Computed values

CsAuUS₃ (Cmcm, orthorhombic) by r2SCAN+rVV10 → magnetization 0.14 T
Ni₅GaB (P4/mmm, tetragonal) by r2SCAN → magnetization 0.20 T, spin polarization at the Fermi level -55 %
TlGa₂NpBr₆ (P2₁/c, monoclinic) by r2SCAN+U → magnetization 0.13 T
Ni₂RhPt₃ (P4/mmm, tetragonal) by r2SCAN → magnetization 0.58 T, spin polarization at the Fermi level -53 %